DFT results

Crystal, Symmetry, Functional, Remark, Result
Na3LiHf2S6, C2/m, HSE06, -, net moment 0.00 μB/formula unit
GaCuZr, P-6m2, r²SCAN, -, total magnetic moment 0.00 μB per formula unit
ZnSi2N2, Pbca, r²SCAN, -, total spin moment 0.00 μB/formula unit
AlAg2Co3, C2/m, PBEsol+SOC, another spin order may be lower, magnetic moment 4.53 μB per formula unit
layered perovskite Ti3La2Na2O10, -, r²SCAN, -, magnetic moment 0.00 μB per formula unit
CdNi3, P6_3/mmc, r²SCAN, another spin order may be lower, net moment per formula unit 1.50 μB
ZnFe3Rb4F12, R-3m, r²SCAN, another spin order may be lower, net moment 12.0 μB/formula unit
2H delafossite CoCuO2, -, r²SCAN, -, total magnetic moment per formula unit 0.00 μB
Ni4B2P, Pnma, r²SCAN, -, magnetic moment 0.00 μB/formula unit
Bi2FeSe4, C2/m, r²SCAN, -, magnetic moment 0.00 μB/formula unit
CuLiNa3TeO6, C2, r2SCAN+U, -, total magnetic moment 1.00 μB/formula unit
Cr2Sc4Si3C3, C2/c, r²SCAN, -, total magnetic moment per formula unit 0.00 μB